Computed values

Sb3Te [Cmcm]
functional: rev-vdW-DF2
net moment: 0.00 μB per atom

ScFe4Al8 [I4/mmm]
functional: r²SCAN
volume: 14.2 Å³ per atom

La3Ga2Al [P4/mmm]
functional: r²SCAN
nearest neighbours (La–Ga): 3.27 Å
nearest neighbours (La–Al): 3.30 Å

FrNiAsO4 [R-3]
functional: r²SCAN+U
electron density of states mass: 0.38 m_e
effective density of conduction states at 300 K: 5.9e+18 per cm³
distance to the next conduction band of its spin: 0.76 eV
hole mass: 16 m_e
hole density of states mass: 14 m_e
effective density of valence states at 300 K: 1.3e+21 per cm³

Pb6Se4S [C2]
functional: HSE
energy of mixing from Pb6S5 and Pb6Se5 in the C2/m structure: 5.125 meV/atom

Ca2Pd3Ge [R-3m]
functional: r²SCAN+SOC
remark: The undoped crystal's own electrons and holes change the coefficient by 10 μV/K or more up to 10²¹ per cm³ at 300 K, up to 10²¹ at 600 K and up to 10²¹ at 900 K, and the second set's often at heavier doping and lower temperature too. Those values, of which some even have their sign reversed, hang on the overlap, and on giving electrons and holes the same relaxation time
undoped Seebeck coefficient (300 K): -8 μV/K
undoped Seebeck coefficient (600 K): -13 μV/K
undoped Seebeck coefficient (900 K): -17 μV/K

Ca2ScRh5Si2 [P4/mbm]
functional: r²SCAN
nearest neighbours (Rh–Si): 2.36 Å
nearest neighbours (Sc–Rh): 2.81 Å
nearest neighbours (Ca–Si): 2.87 Å

HfTeSe [C2/m], at 4 GPa
functional: r²SCAN+D3(BJ)
lowest optical phonon at the zone centre (negative if imaginary): 63.52 cm⁻¹

fcc iridium [Fm-3m]
functional: r²SCAN
mean linear thermal expansion (100 K): 4.6 ppm/K
mean linear thermal expansion (200 K): 6.1 ppm/K
mean linear thermal expansion (300 K): 6.4 ppm/K
mean linear thermal expansion (400 K): 6.6 ppm/K
mean linear thermal expansion (500 K): 6.7 ppm/K
mean linear thermal expansion (700 K): 6.8 ppm/K
experiment: linear thermal expansion coefficient 6.63 10⁻⁶/K (fcc, 293 to 373 K)

AgBGeSe4 [I-4]
functional: SCAN
onset of strong absorption (10 per μm): 2.016 eV
reflectance at 589 nm: 35.82 %
refractive index at 589 nm: 3.840
extinction coefficient at 589 nm: 0.711
refractive index at 193 nm: 1.902
extinction coefficient at 193 nm: 1.906

Rb2Sn(PO4)2 [P-3]
functional: r²SCAN
energy above hull: 0.0 meV/atom
cohesive energy: 4.98 eV/atom
density: 3.79 g/cm³
formation energy with spin-orbit coupling: -2.348 eV/atom

Mg(O2)F2 [C2/m]
functional: r²SCAN+rVV10
bulk modulus: 25 GPa

Hf6O [R-3]
functional: r²SCAN
colour CIELAB (L*): 77
colour CIELAB (a*): 2
colour CIELAB (b*): 1
colour CIELAB (C*): 2

MgCeSn [I4/mmm]
functional: SevenNet-l3i5 (machine-learned potential)
lowest optical phonon at the zone centre (negative if imaginary): 38.95 cm⁻¹

cubic aluminum phosphide (110) covered by cubic cobalt aluminate (110)
functional: r²SCAN+rVV10
work of separation: 1.75 J/m²
shortest distance across: 1.79 Å
interface dipole: -0.502 eV

Sm2US5 [Pnma], at 300 K
functional: r²SCAN
lattice thermal conductivity within one 100 nm grain (a): 1.4 W/(m K)
lattice thermal conductivity within one 100 nm grain (b): 1.7 W/(m K)
lattice thermal conductivity within one 100 nm grain (c): 1.6 W/(m K)